Simulation summary

When Li2CdIn (F-43m) is calculated with HSE12, the mean density of states in a window of roughly ±0.2 eV centred on EF is 0.217 states/eV per atom and the mean Fermi velocity ⟨vF⟩ is 13.01 10⁵ m/s.
When Zr2Co2Sn (Cmmm, orthorhombic) is calculated with r²SCAN, the resistivity × MFP, worst axis is 33.3 ×10⁻¹⁶ Ω m².
When Mo0.5W0.5S2 on WS2 is calculated with r2SCAN+rVV10 with HSE06 band edges, the conduction-band edge of Mo0.5W0.5S2 above that of WS2 is -0.221 eV.
We ran r2SCAN+rVV10 on UHBr6 (P-1) and found that its ΔE_hull is 8 meV per atom, its E_coh per atom is 3.26 eV atom⁻¹, its calculated density is 4.87 g/cm3 and its formation energy with SOC is -1.123 eV atom⁻¹.
When AuGe (P63/mmc) is calculated with r²SCAN, the 450 nm reflectance is 72 %, the 550 nm reflectance is 80 %, the 633 nm reflectance is 78 % and the 650 nm reflectance is 78 %.
When hexagonal La2O3 (P-3m1) (+1.5% uniaxial strain along [11-20]) is calculated with MS1, the strain energy per atom is 0.685 meV per atom and the uniaxial normal stress (compression negative) is 0.944 GPa.
We ran DD-RSH-CAM on a vanadium substitutional on zirconium in tetragonal ZrO2 and found that its transition level ε(−2/−3) measured from the VBM is 6.35 eV and its transition level ε(−2/−3) measured down from the CBM is 0.31 eV.
When RuSbAs (Pmn21) is calculated with r²SCAN, the G is 99.9 GPa, the Young's modulus is 243 GPa, the Poisson ratio (ν) is 0.21, the calculated density is 8.61 g/cm3, the bulk modulus B is 140 GPa and the universal elastic anisotropy index is 0.49. Experiment gives RuSbAs (loellingite, Pnnm) a density of 8.45 g/cm³ (298 K).
We ran r²SCAN on TiRh4Zn2Sn (P4/mmm, tetragonal) and found that its bare intraband plasma frequency ħω_p is 3.75 eV, its smallest principal Drude plasma energy ħω_p is 3.55 eV, its ħω of the lowest plasmon is 13.48 eV, its total solar absorptance of an opaque surface is 48 %, its luminous transmittance of a 10 nm thick film is 17 % and its bandwidth of hyperbolic dispersion is 0.00 eV.
We ran r2SCAN+rVV10 on NH4ScF4 (Pnma) and found that its in-plane me* is 1.6 m_e, its density-of-states mass of conduction electrons is 4.6 m_e, its effective density of states in the conduction band at 300 K is 2.4e+20 cm⁻³, its spacing of the two lowest CBs is 0.00 eV, its hole effective mass mp* is 13 m_e and its effective mass of holes within the layers is 9.3 m_e.
When RbSn2(PO4)3 (R-3, rhombohedral) is calculated with r²SCAN, the 4p orbital population per Rb atom (occupied states) is 6.0, the band center ε_4p − E_VBM of occupied Rb states is -7.62 eV, the 5s orbital population per Sn atom (occupied states) is 0.6, the band center ε_5s − E_VBM of occupied Sn states is -8.06 eV, the 5p orbital population per Sn atom (occupied states) is 0.9 and the band center ε_5p − E_VBM of occupied Sn states is -5.49 eV.
When Cs2Np2PuTe6 (C2/m, monoclinic) is calculated with r2SCAN+rVV10, the E_f is -1.36 eV atom⁻¹.